Simulation summary

Ni2AuPb [Fm-3m] / r2SCAN / frequency of the lowest Γ-point optical mode (negative values denote imaginary frequencies) 113.2 cm-1 / orientation-averaged linear thermal expansion coefficient α_L(300 K) 20.89 ppm/°C / Gruneisen gamma at 300 K 3.340 / C_p at 300 K 105.12 J/(mol K) / S at 298.15 K 181.28 J/(mol K)